Q: What does DFT (r2SCAN) give for AuLa₂Rh₄Sb₃ [#115]?
A: The cell volume per atom is 21 Å³ per atom.

Task: estimate the r2SCAN+D4 result for zirconium(II) bromide [#194].
Answer: cell volume per atom 25 Å³ per atom

Q: What does TM give for GeMg₃Se₄ [#121]?
A: The cell volume per atom is 27 Å³ per atom.

Q: What does DFT (r2SCAN) give for CaMg5Bi3 [P-3m1]?
A: The cell volume per atom is 28 Å³ per atom.

Task: estimate the DFT (r2SCAN) result for Au₂Sr₅ [#15].
Answer: cell volume per atom 39 Å³ per atom

Q: What does WC give for AlZr3Ti2 [P4/mmm]?
A: The cell volume per atom is 19 Å³ per atom.

Task: estimate the rMS-RPBEl result for Al₃La₂Pd₄Si [#115].
Answer: cell volume per atom 19 Å³ per atom

Q: What does PET-OMat-S (machine-learned potential) give for CdCu₇ [#225] (uniaxial [001] strain of +1.5%)?
A: The cell volume per atom is 13 Å³ per atom.

Q: What does PET-OMat-S (machine-learned potential) give for Be8CoIrAl2 [P-4m2] (2 + 2 superlattice)?
A: The cell volume per atom is 9 Å³ per atom.

Task: estimate the DFT-PBEsol result for Hf2Zr2GeSi [C2].
Answer: cell volume per atom 19 Å³ per atom

Task: estimate the hybrid DFT (HSE06) result for ordered MgGeP₁.₅As₀.₅ [#6] (uniaxial [001] strain of -3%).
Answer: cell volume per atom 23 Å³ per atom

Q: What does r2SCAN+D4 give for CaFH₂Rb [#123]?
A: The cell volume per atom is 18 Å³ per atom.